Formula & Space group & Case & Theory & Remark & Result \\
\hline
hexagonal AlZn$_{7}$ & P$\bar{6}$m2 & substitutional Hg on the Zn site (Hg$_{Zn}$) (site 3 of 3), 1 in 21 & DFT (LDA) & doubtful: it includes the strain energy of another functional's geometry & substitutional energy 0.52 eV \\
amorphous Si76H24 at 2.329 g/cm³ & - & - & r2SCAN+rVV10 & a learned potential made the glass & pressure 6.2 GPa \\